With r2SCAN, we obtain for Y6Mg23Sb (Fm-3m) an energy above hull of 0.0 meV/atom, a cohesive energy of 2.40 eV/atom, a states at Fermi level of 0.62 per eV per atom, an unenhanced Sommerfeld coefficient of 43.8 mJ/(mol K²), a density of 2.73 g/cm³ and a formation energy with spin-orbit coupling of -0.176 eV/atom. Calculations on the Mg-Ag-Zn-Ga compound Mg2Ag4ZnGa2 (C2/m) with r2SCAN yield an energy above hull of 43 meV/atom, a cohesive energy of 2.53 eV/atom, a states at Fermi level of 0.27 per eV per atom, an unenhanced Sommerfeld coefficient of 5.67 mJ/(mol K²) and a density of 7.34 g/cm³. With r²SCAN+U, we obtain for Ni3O5B (P2/m) an energy above hull of 0.0 meV/atom, a states at Fermi level of 0.26 per eV per atom, an unenhanced Sommerfeld coefficient of 5.58 mJ/(mol K²) and a density of 5.40 g/cm³. Calculations on Fr2PtSb (Amm2) with r²SCAN+rVV10 yield an energy above hull of 24 meV/atom, a states at Fermi level of 0.27 per eV per atom, an unenhanced Sommerfeld coefficient of 2.56 mJ/(mol K²), a density of 7.66 g/cm³ and a formation energy with spin-orbit coupling of -0.423 eV/atom. Calculations on the Ta-Mo-Pt compound Ta4Mo3Pt (Pmmm) with r2SCAN yield an energy above hull of 20 meV/atom, a cohesive energy of 7.13 eV/atom, a states at Fermi level of 0.50 per eV per atom, an unenhanced Sommerfeld coefficient of 9.52 mJ/(mol K²), a density of 15.07 g/cm³ and a formation energy with spin-orbit coupling of -0.339 eV/atom. With r2SCAN, we obtain for lanthanum rhodium silver silicide (La3Rh2Ag2Si4) (Immm) an energy above hull of 22 meV/atom, a cohesive energy of 5.11 eV/atom, a states at Fermi level of 0.59 per eV per atom, an unenhanced Sommerfeld coefficient of 15.2 mJ/(mol K²) and a density of 6.96 g/cm³. With r2SCAN, we obtain for calcium platinum silver germanide (Ca2Pt4AgGe3) (P-4m2) an energy above hull of 52 meV/atom, a cohesive energy of 4.88 eV/atom, a states at Fermi level of 0.49 per eV per atom, an unenhanced Sommerfeld coefficient of 11.7 mJ/(mol K²), a density of 10.35 g/cm³ and a formation energy with spin-orbit coupling of -0.711 eV/atom. With r²SCAN+rVV10, we obtain for La5HgTe4 (I4/m) an energy above hull of 0.0 meV/atom, a cohesive energy of 4.79 eV/atom, a states at Fermi level of 0.51 per eV per atom, an unenhanced Sommerfeld coefficient of 12.0 mJ/(mol K²), a density of 6.94 g/cm³ and a formation energy with spin-orbit coupling of -1.615 eV/atom. With r2SCAN, we obtain for strontium neptunium plutonium nitride (Sr3Np2PuN6) (C2/m) an energy above hull of 2 meV/atom, a cohesive energy of 5.20 eV/atom, a states at Fermi level of 0.35 per eV per atom, an unenhanced Sommerfeld coefficient of 9.8 mJ/(mol K²), a density of 8.92 g/cm³ and a formation energy with spin-orbit coupling of -1.381 eV/atom. Calculations on ordered RbZnSb0.5As0.5 (P-6m2) with r²SCAN+rVV10 yield an energy above hull of 27 meV/atom, a cohesive energy of 2.32 eV/atom, a states at Fermi level of 0.009 per eV per atom, an unenhanced Sommerfeld coefficient of 0.06 mJ/(mol K²), a density of 4.53 g/cm³ and a formation energy with spin-orbit coupling of -0.504 eV/atom. Calculations on the Sr-Zn-Al compound Sr5Zn4Al (P4/mmm) with r2SCAN yield an energy above hull of 61 meV/atom, a cohesive energy of 2.00 eV/atom, a states at Fermi level of 0.65 per eV per atom, an unenhanced Sommerfeld coefficient of 15.2 mJ/(mol K²) and a density of 4.07 g/cm³. With r2SCAN, we obtain for the Sc-Au-Zn compound ScAu2Zn (Fm-3m) an energy above hull of 30 meV/atom, a cohesive energy of 3.73 eV/atom, a states at Fermi level of 0.45 per eV per atom, an unenhanced Sommerfeld coefficient of 4.28 mJ/(mol K²), a density of 12.05 g/cm³ and a formation energy with spin-orbit coupling of -0.658 eV/atom. Calculations on Sc2TiPd5 (Pbam) with r2SCAN yield an energy above hull of 7 meV/atom, a cohesive energy of 4.97 eV/atom, a states at Fermi level of 0.65 per eV per atom, an unenhanced Sommerfeld coefficient of 12.32 mJ/(mol K²) and a density of 8.57 g/cm³. With r2SCAN, we obtain for the Ba-Pd-Pt compound BaPdPt (Imma) an energy above hull of 0.0 meV/atom, a cohesive energy of 4.71 eV/atom, a states at Fermi level of 0.24 per eV per atom, an unenhanced Sommerfeld coefficient of 1.68 mJ/(mol K²), a density of 11.38 g/cm³ and a formation energy with spin-orbit coupling of -0.744 eV/atom. Calculations on Rh2Cu5 (C2/c) with r2SCAN yield an energy above hull of 61 meV/atom, a cohesive energy of 4.28 eV/atom, a states at Fermi level of 0.84 per eV per atom, an unenhanced Sommerfeld coefficient of 13.86 mJ/(mol K²) and a density of 10.14 g/cm³. With r2SCAN, we obtain for the Sc-Ru-Al compound Sc2RuAl3 (P6_3/mmc) an energy above hull of 0.0 meV/atom, a cohesive energy of 4.89 eV/atom, a states at Fermi level of 0.63 per eV per atom, an unenhanced Sommerfeld coefficient of 8.94 mJ/(mol K²) and a density of 4.39 g/cm³.